Simulation summary

Sn–In–Ga–O glass (24.3 at.% Sn, 6.7 at.% In, 4.2 at.% Ga and 64.9 at.% O) by r2SCAN+rVV10 (remark: a learned potential made the glass) → mean Born effective charge (BEC) on gallium atoms 3.10 e, mean Born effective charge (BEC) on indium atoms 3.39 e, mean Born effective charge (BEC) on oxygen atoms -2.08 e, mean Born effective charge (BEC) on tin atoms 4.10 e
amorphous Si67La19Al14 oxide by r2SCAN+rVV10 (remark: a learned potential made the glass) → mean Born effective charge (BEC) on aluminum atoms 2.74 e, mean Born effective charge (BEC) on lanthanum atoms 3.82 e, mean Born effective charge (BEC) on oxygen atoms -1.78 e, mean Born effective charge (BEC) on silicon atoms 3.23 e
amorphous Al50Si38Zr12 oxide by r2SCAN+rVV10 (remark: a learned potential made the glass) → mean Born effective charge (BEC) on aluminum atoms 2.79 e, mean Born effective charge (BEC) on oxygen atoms -1.80 e, mean Born effective charge (BEC) on silicon atoms 3.26 e, mean Born effective charge (BEC) on zirconium atoms 4.37 e
Al–Si–O glass (29.9 at.% Al, 8.4 at.% Si and 61.7 at.% O) by r2SCAN+rVV10 (remark: a learned potential made the glass) → mean Born effective charge (BEC) on aluminum atoms 2.80 e, mean Born effective charge (BEC) on oxygen atoms -1.79 e, mean Born effective charge (BEC) on silicon atoms 3.15 e
GaGeTeSe glass (atomic ratio Ga:Ge:Te:Se = 28:29:26:17) by r2SCAN+rVV10 (remark: a learned potential made the glass) → mean Born effective charge (BEC) on gallium atoms 2.22 e, mean Born effective charge (BEC) on germanium atoms 0.75 e, mean Born effective charge (BEC) on selenium atoms -2.29 e, mean Born effective charge (BEC) on tellurium atoms -1.76 e
amorphous Si51Li34Ge15 oxide by r2SCAN+rVV10 (remark: a learned potential made the glass) → mean Born effective charge (BEC) on germanium atoms 3.27 e, mean Born effective charge (BEC) on lithium atoms 1.06 e, mean Born effective charge (BEC) on oxygen atoms -1.66 e, mean Born effective charge (BEC) on silicon atoms 3.18 e
AsSeS glass (atomic ratio As:Se:S = 45:21:34) by r2SCAN+rVV10 (remark: a learned potential made the glass) → mean Born effective charge (BEC) on arsenic atoms 1.60 e, mean Born effective charge (BEC) on sulfur atoms -1.42 e, mean Born effective charge (BEC) on selenium atoms -1.12 e
Ta–Si–Hf–Al–O glass (16.8 at.% Ta, 5.6 at.% Si, 5.3 at.% Hf, 3.4 at.% Al and 68.9 at.% O) by r2SCAN+rVV10 (remark: a learned potential made the glass) → mean Born effective charge (BEC) on aluminum atoms 3.25 e, mean Born effective charge (BEC) on hafnium atoms 4.96 e, mean Born effective charge (BEC) on oxygen atoms -2.23 e, mean Born effective charge (BEC) on silicon atoms 3.75 e, mean Born effective charge (BEC) on tantalum atoms 5.65 e
Al–Zr–O glass (29.4 at.% Al, 8.8 at.% Zr and 61.8 at.% O) by r2SCAN+rVV10 (remark: a learned potential made the glass) → mean Born effective charge (BEC) on aluminum atoms 2.87 e, mean Born effective charge (BEC) on oxygen atoms -2.04 e, mean Born effective charge (BEC) on zirconium atoms 4.67 e
In–O–Ga–Zn glass (16.1 at.% In, 58.1 at.% O, 16.1 at.% Ga and 9.7 at.% Zn) by r2SCAN+rVV10 (remark: a learned potential made the glass) → mean Born effective charge (BEC) on gallium atoms 2.91 e, mean Born effective charge (BEC) on indium atoms 3.22 e, mean Born effective charge (BEC) on oxygen atoms -2.07 e, mean Born effective charge (BEC) on zinc atoms 2.15 e
amorphous Zn56Sn34W10 oxide by r2SCAN+rVV10 (remark: a learned potential made the glass) → mean Born effective charge (BEC) on oxygen atoms -2.06 e, mean Born effective charge (BEC) on tin atoms 4.05 e, mean Born effective charge (BEC) on tungsten atoms 5.47 e, mean Born effective charge (BEC) on zinc atoms 2.23 e
Al–Si–Zr–O glass (23 at.% Al, 10.4 at.% Si, 3.7 at.% Zr and 62.8 at.% O) by r2SCAN+rVV10 (remark: a learned potential made the glass) → mean Born effective charge (BEC) on aluminum atoms 2.82 e, mean Born effective charge (BEC) on oxygen atoms -1.83 e, mean Born effective charge (BEC) on silicon atoms 3.22 e, mean Born effective charge (BEC) on zirconium atoms 4.42 e
amorphous Ga40Sn36Zn24 oxide by r2SCAN+rVV10 (remark: a learned potential made the glass) → mean Born effective charge (BEC) on gallium atoms 3.02 e, mean Born effective charge (BEC) on oxygen atoms -2.04 e, mean Born effective charge (BEC) on tin atoms 4.00 e, mean Born effective charge (BEC) on zinc atoms 2.20 e
Al–La–O glass (21.2 at.% Al, 18.8 at.% La and 60 at.% O) by r2SCAN+rVV10 (remark: a learned potential made the glass) → mean Born effective charge (BEC) on aluminum atoms 2.65 e, mean Born effective charge (BEC) on lanthanum atoms 3.96 e, mean Born effective charge (BEC) on oxygen atoms -2.18 e
Hf–Al–O–N glass (22.7 at.% Hf, 18.6 at.% Al, 29.3 at.% O and 29.3 at.% N) by r2SCAN+rVV10 (remark: a learned potential made the glass) → mean Born effective charge (BEC) on aluminum atoms 2.85 e, mean Born effective charge (BEC) on hafnium atoms 4.66 e, mean Born effective charge (BEC) on nitrogen atoms -2.95 e, mean Born effective charge (BEC) on oxygen atoms -2.47 e
amorphous Al46Ba38Hf16 oxide by r2SCAN+rVV10 (remark: a learned potential made the glass) → mean Born effective charge (BEC) on aluminum atoms 2.58 e, mean Born effective charge (BEC) on barium atoms 2.66 e, mean Born effective charge (BEC) on hafnium atoms 4.22 e, mean Born effective charge (BEC) on oxygen atoms -2.07 e